Computed values

At the r²SCAN level, Na2PtH4 [I4/mmm] (at 300 K) shows a phonon frequency below which 50% of the heat is carried of 47 cm⁻¹ and a phonon frequency below which 90% of the heat is carried of 144 cm⁻¹. According to r²SCAN, Y6S5 [C2/m] has an elastic constant C44 of 59.3 GPa, an elastic constant C55 of 63.3 GPa, an elastic constant C66 of 44.8 GPa, an elastic constant C15 of -21.6 GPa, an elastic constant C25 of 21.3 GPa and an elastic constant C35 of -0.4 GPa. At the HSE level, a rhombohedral barium bismuthate(0001) slab (top layer half a layer of Bi, then BaO3, from the bulk band edges) shows a surface ionization potential of 3.68 eV. According to r²SCAN, ZnIn3 [Pnma] has a L* of 95, a CIELAB a* of 0.00, a CIELAB b* (+ yellow, − blue) of 1 and a C*_ab of 1. According to r²SCAN+rVV10, a Ba4TeSe2S(0 1 3) slab [Imma] (top layer half a layer of Ba, then Se3S and, on the other side, top layer half a layer of Ba, then Te2SeS) has an average surface energy of the two slab faces of 0.69 J m⁻², a filled surface-state level above E_v of 0.33 eV and an average tensile surface stress (τ_11 + τ_22)/2 of 0.0 N/m. According to r²SCAN+rVV10 with dielectric-dependent hybrid r²SCAN band edges, AgInTe2(110) (I-42d) covered by CdTe(110) (F-43m) (remark: not checked against measurements) has a ΔE_v (CdTe relative to AgInTe2) of -0.37 eV and a ΔE_c (CdTe relative to AgInTe2) of 0.32 eV. According to r²SCAN, Hf2TaNi [P4/mmm] has a volume-normalised absorption cross-section of a small spherical particle in water over 400–700 nm of 16 μm²/μm³ and a volume-normalised absorption cross-section of a small spherical particle in water over 700–1350 nm of 3.3 μm²/μm³. At the r²SCAN and HSE06 level, AuAlCr4S8 [F-43m] shows an elastic constant C11 of 143 GPa, an elastic constant C12 of 74.8 GPa and an elastic constant C44 of 44.6 GPa. According to r²SCAN, SbO(AsO4) [P212121] has an effective mass of electrons of 0.43 m_0. According to DFT-LDA, Hf5TiFe4Ni2 [I4/mmm] has a N(E) within ~0.4 eV of E_F of 0.799 states/eV per atom. At the r²SCAN level, Ti5NbZn6 [Immm] shows a mean atoms-in-molecules (AIM) basin volume for Ti of 12.0 Å³, a mean atoms-in-molecules (AIM) basin volume for Nb of 17.6 Å³ and a mean atoms-in-molecules (AIM) basin volume for Zn of 17.9 Å³. According to r²SCAN+rVV10, Cu2ZnSiTe4(001) (I-42m) on top of RbDyO2(0001) (R-3m) has a separation work of 0.25 J m⁻², a minimum interfacial distance of 3.78 Å and an interface dipole barrier of 2.20 eV.